Calculations on YFeS3 (Pm-3m) with PET-OMat-S (machine-learned potential) yield a volume of the unit cell of 91.91 Å³, a number of atoms in the cell of 5 and a volume per atom of 18.38 Å³.
With DFT-LDA, we obtain for Ni3 Pb1 Sn2 (R32, No. 155) a volume of the unit cell (hexagonal axes) of 608.1 Å³, a number of atoms in the cell of 36 and a volume per atom of 16.89 Å³.
Calculations on C1 Hf3 S3 (P21/m, No. 11) with r2SCAN meta-GGA yield a volume of the unit cell of 246.8 Å³ and a number of atoms in the cell of 14.
With r2SCAN meta-GGA, we obtain for Ba1 Cl10 Ga2 Sr1 (Imm2, No. 44) a volume of the unit cell of 730.6 Å³ and a number of formula units Z of 2.
With r2SCAN meta-GGA, we obtain for PdTlAs (P4/nmm) a volume of the unit cell of 141.1 Å³, a number of formula units Z of 2 and a volume per atom of 23.51 Å³.
Calculations on O6 Sr2 Ti1 Zr1 (P4/mmm, No. 123) with GGA-PBEsol yield a volume of the unit cell of 128.9 Å³, a number of formula units Z of 1 and a volume per atom of 12.89 Å³.
With PET-OMAD-S (machine-learned potential), we obtain for As1 Ga1 In2 P1 Sb1 (P1, No. 1) a volume of the unit cell (6 atoms) of 162.9 Å³.
With MACE-MPA-0 (machine-learned potential), we obtain for Y3Cu2 (P63/m) a volume of the unit cell of 242.1 Å³ and a number of atoms in the cell of 10.
Calculations on LuFe2O4 (Cm) with r²SCAN+U yield a volume of the unit cell (28 atoms) of 345.0 Å³ and a volume per atom of 12.32 Å³.
With r²SCAN+rVV10, we obtain for ordered Ag2Te0.5S2.5 (Cm, No. 8) a volume of the unit cell of 476.8 Å³, a number of atoms in the cell of 20 and a volume per atom of 23.84 Å³.
With r2SCAN meta-GGA, we obtain for Ge4 Pt3 V1 Y2 (P-4m2, No. 115) a volume of the unit cell of 184.3 Å³, a number of atoms in the cell of 10 and a volume per atom of 18.43 Å³.
Calculations on Ga3PAs2 (Imm2) with DFT-LDA yield a volume of the unit cell (Z = 2) of 256.0 Å³.